| Crystal | Space group | Method | Result |
|---|---|---|---|
| CI₃F₃Ge | C2/m | rVV10 | cell volume per atom 28.6 A^3/atom |
| La-In compound La₃In₅ | Cmcm | DFT (r2SCAN) | Im ε_inter at ħω = 0.5 eV 58; Im ε_inter at ħω = 0.75 eV 38; Im ε_inter at ħω = 1 eV 33; Im ε_inter at ħω = 1.25 eV 27; Im ε_inter at ħω = 1.5 eV 24; Im ε_inter at ħω = 2 eV 17 |
| neodymium sulfide NdS₂ | P4/nmm | DFT (r2SCAN) | S–S nearest-neighbor distance 2.81 Å; dNN(Nd–S) 2.92 Å |
| Tl2InTiBr6 | P-1 | r2SCAN+U+rVV10 | hole effective mass mh* at 13° from [010] 2.2 m0; effective mass of holes at an angle of 23° to [1−10] 2.5 m0; hole effective mass at 9° from the c* axis 6.9 m0 |